r²SCAN predicts that Mg2Ag2F7 (Fd-3m, no. 227) (remark: metallic, and in good metals electrons carry most of the heat) has a Pugh's ratio B/G of 3.03, a P-wave velocity VP of 5.35 km/s, a vt of 2.56 km/s, an average sound velocity of 2.88 km/s, a characteristic Debye temperature Θ of 372 K and a minimum phonon thermal conductivity of 1.1 W/m·K.

r²SCAN predicts that Ga3Pt2Pd5 (C2/m, no. 12) (remark: metallic, and in good metals electrons carry most of the heat) has a Pugh's ratio B/G of 3.16, a P-wave velocity VP of 4.50 km/s, a vt of 2.13 km/s, an average sound velocity of 2.39 km/s, a characteristic Debye temperature Θ of 290 K and a minimum phonon thermal conductivity of 0.81 W/m·K.

r²SCAN predicts that Pt2Ru3Ta3 (Pmmm, no. 47) (remark: metallic, and in good metals electrons carry most of the heat) has a Pugh's ratio B/G of 2.23, a P-wave velocity VP of 5.16 km/s, a vt of 2.74 km/s, an average sound velocity of 3.06 km/s, a characteristic Debye temperature Θ of 366 K and a minimum phonon thermal conductivity of 0.96 W/m·K.

r²SCAN predicts that Mn2Sc2Ge2C (C2/m, no. 12) (remark: metallic, and in good metals electrons carry most of the heat) has a Pugh's ratio B/G of 1.66, a P-wave velocity VP of 5.79 km/s, a vt of 3.34 km/s, an average sound velocity of 3.71 km/s, a characteristic Debye temperature Θ of 445 K and a minimum phonon thermal conductivity of 1.1 W/m·K.

r²SCAN predicts that In12AgCa4 (Im-3m, no. 229) (remark: metallic, and in good metals electrons carry most of the heat) has a Pugh's ratio B/G of 2.26, a P-wave velocity VP of 3.40 km/s, a vt of 1.79 km/s, an average sound velocity of 2.00 km/s, a characteristic Debye temperature Θ of 202 K and a minimum phonon thermal conductivity of 0.45 W/m·K.

r²SCAN predicts that Mg2Ta2FeCoIr2 (P-4m2) (remark: metallic, and in good metals electrons carry most of the heat) has a Pugh's ratio B/G of 1.93, a P-wave velocity VP of 4.75 km/s, a vt of 2.63 km/s, an average sound velocity of 2.93 km/s, a characteristic Debye temperature Θ of 356 K and a minimum phonon thermal conductivity of 0.93 W/m·K.

r²SCAN predicts that Zn5Rh2Sr5 (C2/m, no. 12) (remark: metallic, and in good metals electrons carry most of the heat) has a Pugh's ratio B/G of 1.94, a P-wave velocity VP of 3.29 km/s, a vt of 1.82 km/s, an average sound velocity of 2.03 km/s, a characteristic Debye temperature Θ of 201 K and a minimum phonon thermal conductivity of 0.43 W/m·K.

r²SCAN gives Ga2Ir2FeMnTi2 (P-4m2, no. 115) (remark: metallic, and in good metals electrons carry most of the heat) a Pugh's ratio B/G of 2.62, a P-wave velocity VP of 4.85 km/s, a vt of 2.44 km/s, an average sound velocity of 2.74 km/s, a characteristic Debye temperature Θ of 338 K and a minimum phonon thermal conductivity of 0.93 W/m·K.

r²SCAN gives MgAuGe (F-43m) (remark: metallic, and in good metals electrons carry most of the heat) a Pugh's ratio B/G of 3.05, a P-wave velocity VP of 3.81 km/s, a vt of 1.82 km/s, an average sound velocity of 2.05 km/s, a characteristic Debye temperature Θ of 225 K and a minimum phonon thermal conductivity of 0.57 W/m·K.

r²SCAN gives Sc11Ge10 (I4/mmm) (remark: metallic, and in good metals electrons carry most of the heat) a Pugh's ratio B/G of 1.61, a P-wave velocity VP of 5.78 km/s, a vt of 3.37 km/s, an average sound velocity of 3.74 km/s, a characteristic Debye temperature Θ of 416 K and a minimum phonon thermal conductivity of 0.97 W/m·K.

r²SCAN predicts that LaSbO4 (P21/c) has a Pugh's ratio B/G of 1.84, a P-wave velocity VP of 4.86 km/s, a vt of 2.73 km/s, an average sound velocity of 3.03 km/s, a characteristic Debye temperature Θ of 368 K and a minimum phonon thermal conductivity of 0.95 W/m·K.

r²SCAN gives AlNa3P3O9N (P2_13, no. 198) a Pugh's ratio B/G of 1.64, a P-wave velocity VP of 6.37 km/s, a vt of 3.69 km/s, an average sound velocity of 4.10 km/s, a characteristic Debye temperature Θ of 537 K and a minimum phonon thermal conductivity of 1.5 W/m·K.

r²SCAN predicts that scandium carbodiimide (C2/m, no. 12) has a Pugh's ratio B/G of 2.17, a P-wave velocity VP of 8.37 km/s, a vt of 4.47 km/s, an average sound velocity of 5.00 km/s, a characteristic Debye temperature Θ of 670 K and a minimum phonon thermal conductivity of 2.0 W/m·K.

r²SCAN predicts that TaY6O12 (R-3, no. 148) has a Pugh's ratio B/G of 2.07, a P-wave velocity VP of 6.76 km/s, a vt of 3.67 km/s, an average sound velocity of 4.09 km/s, a characteristic Debye temperature Θ of 511 K and a minimum phonon thermal conductivity of 1.4 W/m·K.

r²SCAN+rVV10 gives Hf3TiS8 (R-3m) a Pugh's ratio B/G of 1.82, a P-wave velocity VP of 3.55 km/s, a vt of 2.00 km/s, an average sound velocity of 2.22 km/s, a characteristic Debye temperature Θ of 236 K and a minimum phonon thermal conductivity of 0.53 W/m·K.

r²SCAN+rVV10 gives magnesium formate dihydrate (Pbca, no. 61) a Pugh's ratio B/G of 2.02, a P-wave velocity VP of 6.13 km/s, a vt of 3.35 km/s, an average sound velocity of 3.74 km/s, a characteristic Debye temperature Θ of 542 K and a minimum phonon thermal conductivity of 1.7 W/m·K.

r²SCAN predicts that IrRuCaGe2 (I-4m2, no. 119) (remark: metallic, and in good metals electrons carry most of the heat) has a Pugh's ratio B/G of 1.87, a P-wave velocity VP of 4.88 km/s, a vt of 2.73 km/s, an average sound velocity of 3.03 km/s, a characteristic Debye temperature Θ of 345 K and a minimum phonon thermal conductivity of 0.84 W/m·K.

r²SCAN+rVV10 gives SbTe (Imm2, no. 44) (remark: metallic, and in good metals electrons carry most of the heat) a Pugh's ratio B/G of 2.20, a P-wave velocity VP of 2.73 km/s, a vt of 1.45 km/s, an average sound velocity of 1.62 km/s, a characteristic Debye temperature Θ of 150 K and a minimum phonon thermal conductivity of 0.30 W/m·K.

r²SCAN+rVV10 predicts that ZrP2S8 (P-4n2, no. 118) has a Pugh's ratio B/G of 2.64, a P-wave velocity VP of 3.32 km/s, a vt of 1.67 km/s, an average sound velocity of 1.87 km/s, a characteristic Debye temperature Θ of 190 K and a minimum phonon thermal conductivity of 0.43 W/m·K.

r²SCAN predicts that CoNb2Ge (P2_1/m, no. 11) (remark: metallic, and in good metals electrons carry most of the heat) has a Pugh's ratio B/G of 1.99, a P-wave velocity VP of 5.90 km/s, a vt of 3.24 km/s, an average sound velocity of 3.61 km/s, a characteristic Debye temperature Θ of 430 K and a minimum phonon thermal conductivity of 1.1 W/m·K.

r²SCAN gives AlIr5Nb4 (P4/mmm, no. 123) (remark: metallic, and in good metals electrons carry most of the heat) a Pugh's ratio B/G of 2.24, a P-wave velocity VP of 5.43 km/s, a vt of 2.87 km/s, an average sound velocity of 3.21 km/s, a characteristic Debye temperature Θ of 384 K and a minimum phonon thermal conductivity of 1.0 W/m·K.

r²SCAN gives Ba2MgAgAu (P4/nmm) (remark: metallic, and in good metals electrons carry most of the heat) a Pugh's ratio B/G of 2.26, a P-wave velocity VP of 2.62 km/s, a vt of 1.38 km/s, an average sound velocity of 1.54 km/s, a characteristic Debye temperature Θ of 141 K and a minimum phonon thermal conductivity of 0.28 W/m·K.

r²SCAN predicts that trigonal lithium hexafluorozirconate has a Pugh's ratio B/G of 1.59, a P-wave velocity VP of 5.73 km/s, a vt of 3.35 km/s, an average sound velocity of 3.72 km/s, a characteristic Debye temperature Θ of 498 K and a minimum phonon thermal conductivity of 1.4 W/m·K.

r²SCAN+rVV10 gives SnPdSe4 (P2/m, no. 10) (remark: metallic, and in good metals electrons carry most of the heat) a Pugh's ratio B/G of 1.88, a P-wave velocity VP of 3.24 km/s, a vt of 1.81 km/s, an average sound velocity of 2.01 km/s, a characteristic Debye temperature Θ of 210 K and a minimum phonon thermal conductivity of 0.47 W/m·K.